r²SCAN+rVV10 run on Na2GaAlTe4 [I-4, tetragonal] finished: cell volume (16 atoms) = 526.1 Å³, volume per atom = 32.88 Å³
BEEF-vdW run on BaMg2LaCo [P4/mmm] finished: unit cell volume = 145.5 Å³, number of atoms in the cell = 5
DFT-r2SCAN run on Hg4CdF12 [I4/mmm, tetragonal] finished: volume of the conventional unit cell = 603.5 Å³, number of atoms in the cell = 34, volume per atom = 17.75 Å³
DFT-r2SCAN run on YRuSi [Pnma, orthorhombic] finished: cell volume V = 214.2 Å³, number of atoms in the cell = 12, volume per atom = 17.85 Å³
HISS run on Co2PtNi [I4/mmm, tetragonal] finished: conventional cell volume = 108.0 Å³, number of formula units Z = 2
MACE-MPA-0+D3(BJ) (machine-learned potential) run on orthorhombic gadolinium orthochromite (remark: not the ground state) finished: unit-cell volume = 228.9 Å³, number of formula units Z = 4
SevenNet-l3i5 (machine-learned potential) run on LiZnPS4 [I-4] finished: cell volume V = 307.6 Å³, number of formula units Z = 2
DFT-r2SCAN run on Y3PdSn2 [Pnma, orthorhombic] finished: unit cell volume = 633.6 Å³, number of atoms in the cell = 24
r²SCAN+rVV10 run on Ni3GeS5 [P2_1/m, monoclinic] finished: unit-cell volume (Z = 8) = 1165 Å³
DFT-r2SCAN run on CsSrMnCrN4 [P2_1, monoclinic] finished: unit cell volume (16 atoms) = 260.2 Å³
DFT-HSE06 run on HfZrSi2O8 [I-4m2] finished: conventional cell volume = 258.6 Å³, number of formula units Z = 2, volume per atom = 10.78 Å³
r²SCAN+SOC run on Zn2InSn2 [I4/mmm, tetragonal] finished: unit cell volume = 235.0 Å³, number of atoms in the cell = 10, volume per atom = 23.50 Å³
r²SCAN+rVV10 run on LiIn2GeSb [I212121] finished: cell volume (20 atoms) = 527.4 Å³, volume per atom = 26.37 Å³
r²SCAN+rVV10 run on KGdHgS3 [Cmcm, orthorhombic] finished: cell volume V = 617.8 Å³, number of formula units Z = 4
PBE+D3(BJ) run on Ta2Mo2O11 [R-3m] finished: cell volume (hexagonal axes) = 705.6 Å³, number of atoms in the cell = 45
DFT-PBEsol run on B20 cobalt monosilicide finished: unit cell volume (Z = 4) = 84.39 Å³
DFT-PBEsol run on Hg6SeTe5 [Cmmm, orthorhombic] finished: volume of the conventional unit cell = 635.1 Å³, number of atoms in the cell = 24
DFT-r2SCAN run on MgV7O8 [C2/m] finished: unit cell volume = 311.7 Å³, number of formula units Z = 2, volume per atom = 9.740 Å³
r²SCAN+rVV10 run on C3H9Cl2CuNO2 [P21/c] finished: volume of the conventional unit cell (Z = 4) = 753.1 Å³
HSE12s run on Ba2TaVN6 [Amm2, orthorhombic] finished: unit-cell volume = 329.0 Å³, number of formula units Z = 2
DFT-r2SCAN run on K6H4ClF [C2/m, monoclinic] finished: volume of the unit cell (Z = 2) = 564.0 Å³, volume per atom = 23.50 Å³
rev-vdW-DF2 run on arsenic(III) selenide [C2/m, monoclinic] finished: cell volume (Z = 4) = 475.3 Å³, volume per atom = 23.77 Å³
DFT-PBEsol run on AlB2-type LuB2 [P6/mmm] finished: unit cell volume (3 atoms) = 32.74 Å³, volume per atom = 10.91 Å³
r²SCAN+rVV10 run on Hf3Te2 [I4/mmm, tetragonal] finished: unit cell volume (Z = 2) = 247.6 Å³, volume per atom = 24.76 Å³
DFT-r2SCAN run on Zr3HfTi2Pd6 [Cmmm, orthorhombic] finished: cell volume = 420.5 Å³, number of atoms in the cell = 24, volume per atom = 17.52 Å³
DFT-PBEsol run on In2Ga3AsSb4 [R3m, rhombohedral] finished: cell volume V (hexagonal axes) = 889.8 Å³, number of formula units Z = 3
r²SCAN+rVV10 run on Rb2Mg3S4 [Ibam] finished: volume of the conventional unit cell (Z = 4) = 930.6 Å³
PET-MAD-S 1.6+D3(BJ) (machine-learned potential) run on Sr2CuO2Br [R-3m] finished: volume of the conventional unit cell (hexagonal axes, Z = 3) = 395.9 Å³, volume per atom = 22.00 Å³
HSE12 run on Ti4Ta4CrMo [P-1, triclinic] finished: conventional cell volume (Z = 1) = 167.1 Å³, volume per atom = 16.71 Å³
DFT-r2SCAN run on TaCuAg [P4/nmm, tetragonal] finished: conventional cell volume = 94.09 Å³, number of formula units Z = 2, volume per atom = 15.68 Å³
r²SCAN+rVV10 run on BiScTe3 [R3m] finished: unit cell volume (hexagonal axes) = 486.0 Å³, number of formula units Z = 3, volume per atom = 32.40 Å³
DFT-r2SCAN run on gallium orthoarsenate [P2_1/c, monoclinic] finished: volume of the unit cell = 287.0 Å³, number of formula units Z = 4